{"compound": "BaSr₃Zr₄O₁₂", "space_group": "Pm, No. 6", "method": "r2SCAN", "mean phonon frequency (Ba) [cm-1]": 113, "mean phonon frequency (Sr) [cm-1]": 120, "mean phonon frequency (Zr) [cm-1]": 232, "mean phonon frequency (O) [cm-1]": 374}
{"compound": "BaY₂MnS₅", "space_group": "I4/mcm, No. 140", "method": "r2SCAN", "mean phonon frequency (Ba) [cm-1]": 77, "mean phonon frequency (Y) [cm-1]": 130, "mean phonon frequency (Mn) [cm-1]": 185, "mean phonon frequency (S) [cm-1]": 211}
{"compound": "HfZrO4", "space_group": "I41/a", "method": "r2SCAN", "mean phonon frequency (Hf) [cm-1]": 146, "mean phonon frequency (Zr) [cm-1]": 217, "mean phonon frequency (O) [cm-1]": 453}
{"compound": "AgMg₂GaS₄", "space_group": "I4̄2m, No. 121", "method": "r2SCAN", "mean phonon frequency (Ag) [cm-1]": 69, "mean phonon frequency (Mg) [cm-1]": 257, "mean phonon frequency (Ga) [cm-1]": 183, "mean phonon frequency (S) [cm-1]": 253}
{"compound": "CsPdF₃", "space_group": "Pm3̄m, No. 221", "method": "r2SCAN", "mean phonon frequency (Cs) [cm-1]": 78, "mean phonon frequency (Pd) [cm-1]": 165, "mean phonon frequency (F) [cm-1]": 236}
{"compound": "LaY₇O₁₂", "space_group": "I2₁2₁2₁, No. 24", "method": "r2SCAN", "mean phonon frequency (La) [cm-1]": 152, "mean phonon frequency (Y) [cm-1]": 196, "mean phonon frequency (O) [cm-1]": 391}
{"compound": "AlTa₂O₆", "space_group": "P4₂/mnm, No. 136", "method": "r2SCAN", "mean phonon frequency (Al) [cm-1]": 404, "mean phonon frequency (Ta) [cm-1]": 169, "mean phonon frequency (O) [cm-1]": 473}
{"compound": "Mg₂ZnSb₂", "space_group": "Ibam, No. 72", "method": "r2SCAN", "mean phonon frequency (Mg) [cm-1]": 168, "mean phonon frequency (Zn) [cm-1]": 120, "mean phonon frequency (Sb) [cm-1]": 98}
{"compound": "Sr₄CaS₅", "space_group": "I4/mmm, No. 139", "method": "r²SCAN+rVV10", "mean phonon frequency (Sr) [cm-1]": 127, "mean phonon frequency (Ca) [cm-1]": 161, "mean phonon frequency (S) [cm-1]": 205}
{"compound": "Ba₅(BO₃)₃F", "space_group": "Pnma, No. 62", "method": "r2SCAN", "mean phonon frequency (Ba) [cm-1]": 104, "mean phonon frequency (B) [cm-1]": 888, "mean phonon frequency (O) [cm-1]": 425, "mean phonon frequency (F) [cm-1]": 196}
{"compound": "ferric orthophosphate", "space_group": "Pna2₁, No. 33", "method": "r²SCAN+U", "mean phonon frequency (Fe) [cm-1]": 274, "mean phonon frequency (P) [cm-1]": 634, "mean phonon frequency (O) [cm-1]": 501}
{"compound": "Sr₄GaTaO₈", "space_group": "Cmmm, No. 65", "method": "r2SCAN", "mean phonon frequency (Sr) [cm-1]": 137, "mean phonon frequency (Ga) [cm-1]": 240, "mean phonon frequency (Ta) [cm-1]": 192, "mean phonon frequency (O) [cm-1]": 390}